Calculated properties

Calculations on the interface of GaSb with Al0.25Ga0.75As0.125Sb0.875, pseudomorphic on GaSb(001) with HSE06 + SOC yield a band offset CBM(second layer) − CBM(first layer) of 0.0699 eV, a band offset VBM(first layer) − VBM(second layer) of 0.137 eV, a theoretical band gap E_g of the first layer of 0.589 eV and a theoretical band gap E_g of the second layer of 0.796 eV. Calculations on In0.0625Ga0.9375N/Al0.6875Ga0.3125N on GaN(0001) with HSE06 + SOC yield a band offset CBM(second layer) − CBM(first layer) of 0.994 eV, a theoretical band gap E_g of the first layer of 2.962 eV and a theoretical band gap E_g of the second layer of 4.447 eV. With HSE06 + SOC, we obtain for the interface of In0.375Al0.25Ga0.375As0.5Sb0.5 with Al0.9375Ga0.0625As0.0625Sb0.9375, pseudomorphic on GaSb(001) a band offset CBM(second layer) − CBM(first layer) of 0.721 eV, a band offset VBM(first layer) − VBM(second layer) of 0.094 eV, a theoretical band gap E_g of the first layer of 0.659 eV and a theoretical band gap E_g of the second layer of 1.474 eV. Calculations on the interface of InAsP (P fraction 0.3125) with CdSe, pseudomorphic on In0.125Ga0.875Sb(110) with HSE06 + SOC (remark: this method failed a lab check: barrier for electrons) yield a band offset CBM(second layer) − CBM(first layer) of 0.298 eV.